Simulation summary

Sr2Cu3SnGe4 in P-4m2
functional: r2SCAN
energy above hull (E$_{hull}$): 67 meV atom⁻¹
cohesive energy per atom: 3.73 eV/atom
electronic density of states at the Fermi level N(E$_F$): 0.35 per eV per atom
unenhanced Sommerfeld coefficient γ: 8.3 mJ/(mol K²)
density ρ: 6.46 g cm⁻³
ΔE$_f$ with SOC: -0.325 eV/atom

CaIr$_2$P$_2$ in P3$_2$21
functional: r2SCAN
S$_{vib}$ at 50 K: 13.0 J/(mol K)
S$_{vib}$ at 100 K: 44.5 J/(mol K)
S$_{vib}$ at 200 K: 100.5 J/(mol K)
S$_{vib}$ at 298 K: 141.5 J/(mol K)
S$_{vib}$ at 600 K: 223.0 J/(mol K)
S$_{vib}$ at 1000 K: 285.0 J/(mol K)

Zr$_6$ZnGa$_2$ in P-62m
functional: r2SCAN
energy above hull (E$_{hull}$): 54 meV atom⁻¹
cohesive energy per atom: 4.96 eV/atom
electronic density of states at the Fermi level N(E$_F$): 1.07 per eV per atom
unenhanced Sommerfeld coefficient γ: 22.77 mJ/(mol K²)
density ρ: 6.76 g cm⁻³

Zr$_3$NbPd$_{12}$ in P4/mmm
functional: r2SCAN
energy above hull (E$_{hull}$): 62 meV atom⁻¹
cohesive energy per atom: 5.23 eV/atom
electronic density of states at the Fermi level N(E$_F$): 0.39 per eV per atom
unenhanced Sommerfeld coefficient γ: 14.7 mJ/(mol K²)
density ρ: 10.76 g cm⁻³

Ca4SeTe3 in Cmmm
functional: PBEsol
lowest ω$_{opt}$(Γ) (< 0 if imaginary): 58.35 cm-1
average high-frequency dielectric constant: 6.680
α$_V$/3 (300 K): 15.69 ppm/K
Gruneisen gamma at 300 K: 1.502
Cp (300 K): 196.48 J/(mol K)
entropy at 298.15 K: 313.52 J/(mol K)

Li$_2$RhGa in F-43m, biaxial ε$_∥$ = -2.4%, (001) plane
functional: PBEsol+DMFT
Sommerfeld constant: 3.120 mJ/(mol K²)

FePtAl in Cmcm
functional: r2SCAN
energy above hull (E$_{hull}$): 84 meV atom⁻¹
cohesive energy per atom: 5.30 eV/atom
electronic density of states at the Fermi level N(E$_F$): 0.37 per eV per atom
unenhanced Sommerfeld coefficient γ: 2.64 mJ/(mol K²)
density ρ: 11.27 g cm⁻³
ΔE$_f$ with SOC: -0.640 eV/atom

CaCoSn in P4/nmm
functional: PBEsol+DMFT
Sommerfeld constant: 23.319 mJ/(mol K²)